First-principles data

| formula | space group | theory | result |
|---|---|---|---|
| La3RuPd | P-1 | r2SCAN | elastic constant C24 2.4 GPa; elastic constant C25 -0.3 GPa; elastic constant C26 -2.4 GPa; elastic constant C34 0.1 GPa; elastic constant C35 -4.3 GPa; elastic constant C36 -3.2 GPa |
| Sc6RhAl5 | Cmmm | r2SCAN | elastic constant C11 182 GPa; elastic constant C12 6.9 GPa; elastic constant C13 81.0 GPa; elastic constant C22 186 GPa; elastic constant C23 74.9 GPa; elastic constant C33 116 GPa |
| HfN | P63/mmc | r2SCAN | elastic constant C11 552 GPa; elastic constant C12 154 GPa; elastic constant C13 127 GPa; elastic constant C33 580 GPa; elastic constant C44 128 GPa |
| NaAgSe | P4/nmm | r2SCAN | elastic constant C11 72.4 GPa; elastic constant C12 17.9 GPa; elastic constant C13 28.7 GPa; elastic constant C33 66.9 GPa; elastic constant C44 17.8 GPa; elastic constant C66 15.3 GPa |
| MoNi5 | P-62m | r2SCAN | elastic constant C11 383 GPa; elastic constant C12 200 GPa; elastic constant C13 166 GPa; elastic constant C33 355 GPa; elastic constant C44 58.9 GPa |
| Si(SO4)2 | C2/m | r2SCAN+rVV10 | elastic constant C11 19.6 GPa; elastic constant C12 15.5 GPa; elastic constant C13 4.1 GPa; elastic constant C22 19.9 GPa; elastic constant C23 11.3 GPa; elastic constant C33 246 GPa |
| ScZrRh6 | P4/mmm | r2SCAN | elastic constant C11 381 GPa; elastic constant C12 101 GPa; elastic constant C13 171 GPa; elastic constant C33 309 GPa; elastic constant C44 140 GPa; elastic constant C66 70.2 GPa |
| C10H9N3OS | P-1 | r2SCAN+rVV10 | elastic constant C45 -0.1 GPa; elastic constant C46 0.5 GPa; elastic constant C56 0.4 GPa |
| RhPt3Sb4 | P2/m | r2SCAN | elastic constant C44 33.8 GPa; elastic constant C55 33.5 GPa; elastic constant C66 34.9 GPa; elastic constant C15 -0.2 GPa; elastic constant C25 0.3 GPa; elastic constant C35 0.5 GPa |
| CuSbTe | Pnma | r2SCAN+rVV10 | elastic constant C11 95.6 GPa; elastic constant C12 29.0 GPa; elastic constant C13 42.0 GPa; elastic constant C22 89.2 GPa; elastic constant C23 46.3 GPa; elastic constant C33 74.2 GPa |
| Ta4Nb3Ni6 | R-3m | r2SCAN | elastic constant C11 369 GPa; elastic constant C12 157 GPa; elastic constant C13 144 GPa; elastic constant C33 379 GPa; elastic constant C44 80.7 GPa; elastic constant C14 2.4 GPa |
| CaPd4Zn8 | I4/mmm | r2SCAN | elastic constant C11 187 GPa; elastic constant C12 61.0 GPa; elastic constant C13 72.3 GPa; elastic constant C33 200 GPa; elastic constant C44 32.5 GPa; elastic constant C66 15.3 GPa |
| Y8GaAs3Se4 | R-3m | r2SCAN | elastic constant C11 141 GPa; elastic constant C12 38.9 GPa; elastic constant C13 49.8 GPa; elastic constant C33 124 GPa; elastic constant C44 63.1 GPa; elastic constant C14 -17.4 GPa |
| FePdSe4 | C2/m | r2SCAN+rVV10 | elastic constant C46 -6.3 GPa |
| C12H6N4O2Zn | Pc | r2SCAN+rVV10 | elastic constant C11 29.6 GPa; elastic constant C12 24.3 GPa; elastic constant C13 17.3 GPa; elastic constant C22 69.6 GPa; elastic constant C23 26.8 GPa; elastic constant C33 32.7 GPa |
| Hf4InGeC2 | P-6m2 | r2SCAN | elastic constant C11 291 GPa; elastic constant C12 79.5 GPa; elastic constant C13 82.9 GPa; elastic constant C33 279 GPa; elastic constant C44 102 GPa |